DFT results

CuAuCa2P2 in P-6m2, +1% isotropic strain within the (10-10) plane by GGA-PBEsol => DOS within ~0.2 eV of E_F 0.234 states/eV per atom, ΔE vs. the undeformed cell 1.727 meV/atom, direction-averaged in-plane stress σ_ip (positive for tension) 1.336 GPa
NdP in Fm-3m, (110) surface, ending in NdP over NdP by r²SCAN => workfunction 3.61 eV
HfTaN in P4/nmm by r²SCAN => modulus of rigidity 123 GPa, elastic modulus 314 GPa, Poisson's ratio 0.28, D_calc 14.7 g cm⁻³, bulk modulus under hydrostatic loading 233 GPa, A_U 0.14
Bi3AlPd12 in P4/mmm by r²SCAN => Drude plasma frequency 3.10 eV, RMS Fermi velocity 3.50 ×10⁵ m/s, product of electrical resistivity ρ and carrier mean free path λ 20.3 ×10⁻¹⁶ Ω m², ħω_p,min 2.37 eV, highest plasma frequency ω_p in any direction 3.41 eV, resistivity scaling figure of merit ρλ for the best axis 17.0 ×10⁻¹⁶ Ω m²
B-Ta2O5 in C2/c by r²SCAN => electron band mass 1.98 m_e
SrZrP2O8 in P-1, interstitial Zr (Zr_i) by r2SCAN with HSE06 band edges => N_unpaired (q = +4) 0.00, N_unpaired (q = +3) 1, N_unpaired (q = +2) 0.00, N_unpaired (q = +1) 1, N_unpaired (q = -1) 1
EuMnBi2 in I4/mmm by r2SCAN+rVV10 => wavelength of the reflectance dip 560 nm, reflectance at the dip 39 %
Co3S8 in R-3 by r²SCAN (remark: metallic, and in good metals electrons carry most of the heat) => Pugh's ratio B/G 1.51, speed of sound (longitudinal) 6.59 km s⁻¹, v_t 3.91 km s⁻¹, average sound speed v_avg 4.33 km s⁻¹, T_D 523 K, minimum lattice contribution to the thermal conductivity 1.3 W m-1 K-1